Computed values

NTa in #194
functional: PET-MAD-S 1.6 (machine-learned potential)
conventional cell volume (Z = 2): 42.97 Å³

Al$_{4}$Co$_{5}$NiTi$_{2}$ in #139
functional: DFT-PBEsol
conventional cell volume (Z = 2): 284.1 Å³